Computed values

Formula; Space group; Functional; Result
InSeH; #1; rVV10; "volume of the unit cell 150.2 Å³; number of atoms in the cell 6"
Mg5Ag; Cm; r²SCAN; "volume of the unit cell 250.6 Å³; number of formula units Z 2; volume per atom 20.88 Å³"
TiWCu; P4/nmm; AM05; "volume of the unit cell 85.95 Å³; number of formula units Z 2"
BiCoO3; #160; r²SCAN; "volume of the unit cell (hexagonal axes) 177.4 Å³; number of formula units Z 3"